DFT results

When half-Heusler HfPtSn is calculated with HSE06, the calculated Eg is 1.2 eV.
We ran r2SCAN+rVV10 on Ba4Sb2IBr (R-3m) and found that its calculated Eg is 1.2 eV.